Computed values

* O6Pb2SnTi in P4mm, No. 99: PBEsol conventional cell volume (10 atoms) 131.7 Å³, volume per atom 13.17 Å³
* Ge3S3SnTe in Amm2, No. 38: r²SCAN conventional cell volume (16 atoms) 384.9 Å³, volume per atom 24.05 Å³
* HgMgTe2 in P3m1, No. 156: WC conventional cell volume 136.0 Å³, number of formula units Z 1, volume per atom 33.99 Å³
* BaGeMg in Pnma, No. 62: r²SCAN conventional cell volume (12 atoms) 341.2 Å³
* TaGe2 in P6222: PBEsol conventional cell volume 142.3 Å³, number of atoms in the cell 9
* Se4WZr in P2/m, No. 10: rev-vdW-DF2 conventional cell volume 132.8 Å³, number of atoms in the cell 6, volume per atom 22.14 Å³
* Sn9Si3O16 in C222: r²SCAN conventional cell volume (56 atoms) 805.2 Å³
* RbY2InS4 in P-6m2: PBEsol conventional cell volume (Z = 1) 203.4 Å³
* NbRu2Si2Zr in Pm, No. 6: PET-OMAD-S (machine-learned potential) conventional cell volume (Z = 3) 270.3 Å³, volume per atom 15.01 Å³
* Ca3OZn in Pm-3m, No. 221: r²SCAN conventional cell volume (5 atoms) 110.8 Å³, volume per atom 22.16 Å³
* SSeZr in C2/m, No. 12: rVV10 conventional cell volume 304.5 Å³, number of formula units Z 4
* CoLiO4Sb in Imma, No. 74: r²SCAN+U+rVV10 conventional cell volume (28 atoms) 317.0 Å³
* Ga4In2N4PSb in Cm, No. 8: SOGGA conventional cell volume (24 atoms) 377.8 Å³
* Pb3Se4Sn in P4mm, No. 99: rev-vdW-DF2 conventional cell volume 225.5 Å³, number of formula units Z 1
* O4RbTlZn3 in C2, No. 5: r²SCAN conventional cell volume (36 atoms) 562.3 Å³, volume per atom 15.62 Å³
* NbF5 in C2/m: BLYP (remark: it relaxed far from the starting structure) conventional cell volume (Z = 8) 3495 Å³